Calculated properties

DFT-r2SCAN gives BaSr2SiO5 [I4/mcm] a unit-cell volume of 535.3 Å³ and a number of atoms in the cell of 36.
DFT-r2SCAN gives KEu2Mg4Ge4 [Immm] a unit-cell volume (22 atoms) of 529.3 Å³ and a volume per atom of 24.06 Å³.
SCAN predicts that ordered Ge₀.₅Si₀.₅O₂ [Cmmm] has a unit-cell volume of 102.9 Å³, a number of atoms in the cell of 12 and a volume per atom of 8.572 Å³.
DFT-PBEsol predicts that Ni₃Au₃Ag₂ [Fmm2] has a unit-cell volume of 465.0 Å³ and a number of atoms in the cell of 32.